Calculated properties

| crystal | symmetry | theory | remark | result |
|---|---|---|---|---|
| bismuth thioiodide | C2/m, monoclinic | MACE-MPA-0+D3(BJ) (machine-learned potential) | - | volume of the conventional unit cell (12 atoms) 364.6 Å³ |
| Fe2MnGa | Fm-3m | PET-OMATPES (a learned potential that was trained on r2SCAN), at its own relaxed structure and not DFT's | in space group I4/mmm | volume of the conventional unit cell (16 atoms) 206.2 Å³ |
| InAgAu₂ | Fm3̄m, cubic | r2SCAN meta-GGA | - | volume of the conventional unit cell (16 atoms) 295.2 Å³ |
| Nb₃TaTe₈ | P6̄m2, hexagonal | vdW-DF3-opt2 | - | volume of the conventional unit cell 314.3 Å³; number of formula units Z 1 |
| BaCuSnAs2 | C2/m | r2SCAN+rVV10 | - | volume of the conventional unit cell 499.6 Å³; number of formula units Z 4 |
| In₃Lu | Pm3̄m, cubic | r2SCAN meta-GGA | - | volume of the conventional unit cell (Z = 1) 94.84 Å³ |
| FrBrCl | C2/m, monoclinic | PET-MAD-S 1.6 (machine-learned potential) | - | volume of the conventional unit cell 484.5 Å³; number of atoms in the cell 12; volume per atom 40.37 Å³ |
| Al3Ga3S6Te2Se | Cm | BEEF-vdW | - | volume of the conventional unit cell (30 atoms) 755.9 Å³; volume per atom 25.20 Å³ |
| TaTiO₄ | Pmn2₁, orthorhombic | DFT (PBE) | - | volume of the conventional unit cell 137.7 Å³; number of atoms in the cell 12 |
| PbTeS₃ | P2₁2₁2₁, orthorhombic | r2SCAN meta-GGA | - | volume of the conventional unit cell (20 atoms) 562.4 Å³ |
| Hf₂C | P4₂/mnm, tetragonal | DFT (PBEsol) | - | volume of the conventional unit cell (Z = 2) 96.04 Å³; volume per atom 16.01 Å³ |
| NiAg₉Ta₂ | P4/mmm, tetragonal | r2SCAN meta-GGA | - | volume of the conventional unit cell 204.2 Å³; number of atoms in the cell 12 |
| NiCo₃Mn₄ | P4/mmm, tetragonal | MACE-MPA-0 (machine-learned potential) | - | volume of the conventional unit cell (8 atoms) 96.68 Å³ |
| GaZn₃Ba₂ | Fmmm, orthorhombic | r2SCAN meta-GGA | - | volume of the conventional unit cell 1376 Å³; number of atoms in the cell 48 |
| ErOI | P4/ncc, tetragonal | r2SCAN+rVV10 | - | volume of the conventional unit cell (Z = 20) 1454 Å³ |
| ScK₃Cl₆ | Fm3̄m, cubic | DFT (PBEsol) | - | volume of the conventional unit cell 1227 Å³; number of atoms in the cell 40 |
| TaHfLuO₆ | P4₂nm, tetragonal | DFT (PBEsol) | - | volume of the conventional unit cell (Z = 2) 226.5 Å³; volume per atom 12.59 Å³ |
| AlGaIn₂Se₆ | Cm, monoclinic | DFT (PBEsol) | - | volume of the conventional unit cell 483.1 Å³; number of formula units Z 2 |
| zirconium(IV) selenide | R3̄m, rhombohedral | r2SCAN+D3(BJ) | - | volume of the conventional unit cell (hexagonal axes, Z = 3) 236.1 Å³ |
| HfSrBaS₄ | Cmmm, orthorhombic | PET-OMat-S (machine-learned potential) | - | volume of the conventional unit cell (28 atoms) 756.0 Å³ |
| Cd₂ZnMgS₂Se₂ | Pm, monoclinic | r2SCAN+rVV10 | - | volume of the conventional unit cell (8 atoms) 195.8 Å³ |
| K2RbYI6 | R3 | r2SCAN meta-GGA | - | volume of the conventional unit cell (hexagonal axes, Z = 3) 1484 Å³ |
| Al₂InSc₂N₅ | C2/m, monoclinic | PW91 | - | volume of the conventional unit cell 425.1 Å³; number of atoms in the cell 40 |
| MoSi2C3 | P3m1 | r2SCAN+SOC | - | volume of the conventional unit cell 67.07 Å³; number of formula units Z 1 |